Simulation summary

compound & space group & system & method & remark & result \\
\hline
Ba$_{2}$UCmO$_{6}$ & Fm-3m & - & r2SCAN+U & - & absolute value of the spin moment μ$_{S}$ at the U site (SOC included) 0.88 μB; abs(m$_{s}$) on Cm (SOC) 6.08 μB; total m$_{s}$ (with SOC) 7.77 μB per formula unit \\
Rb3Tl2InI6 & C2/m & - & r2SCAN+rVV10 & - & average volume of rubidium atoms by Bader partitioning 30.3 Å³; average volume of thallium atoms by Bader partitioning 34.6 Å³; average volume of indium atoms by Bader partitioning 33.7 Å³; average volume of iodine atoms by Bader partitioning 57.6 Å³ \\
MgHF & Pmn21 & - & r²SCAN & - & ΔE$_{hull}$ 20 meV atom⁻¹; E$_{coh}$ 3.67 eV/atom; mass per unit volume 2.33 g cm⁻³ \\
PdAl & P213 & Cr substituting for Al, 1 in 16 & GGA-PBEsol & - & D(E) averaged from about 0.4 eV below to about 0.4 eV above E$_{F}$ 0.333 states/eV per atom; spin polarisation near the Fermi level 23.66 %; cell spin magnetic moment 2.516 μB; maximum site-projected spin moment 3.036 μB \\
triclinic samarium borate & - & germanium on the boron site (Ge$_{B}$), 2i Wyckoff site with reduced coordinates (0.02, 0.79, 0.24) & HSE & 4f levels left out & (-/+) thermodynamic transition level above the valence band edge 3.41 eV; (-/+) thermodynamic transition level below the conduction band edge 3.56 eV \\
Pd2PtAgAu4 & P4/mmm & - & r²SCAN & - & principal component of the electric field gradient at the silver site 0.57 ×10²¹ V/m²; EFG asymmetry parameter η at the Ag site 0.00 \\
Hf5 N5 Sc1 & C2/m & - & r²SCAN & - & total DOS at the Fermi energy calculated with SOC 0.35 per eV per atom; cohesive energy including spin-orbit coupling 7.09 eV/atom \\
Cu2 O4 Ra1 & I4$_{1}$/a & - & r²SCAN & - & Cu 3d orbital occupancy per atom 9.0; Cu 3d-band center vs. VBM (occupied states) -3.01 eV; O 2p orbital occupancy per atom 5.1; O 2p-band center vs. VBM (occupied states) -2.46 eV \\